Within HSE06+D3, BeSe (beryllium selenide) (P-3m1) is found to have a unit cell volume of 73.50 Å³ and a number of formula units Z of 2.

TlPb6BiNiSi6O21 (P-1) was studied in r²SCAN, where its cell volume (Z = 2) equals 1076 Å³.

ST12 silicon was studied in HSE, where its unit cell volume equals 216.0 Å³ and its number of atoms in the cell equals 12.

Within GGA-PBEsol, IrSn2 (Fm-3m) is found to have a conventional cell volume (Z = 4) of 254.9 Å³.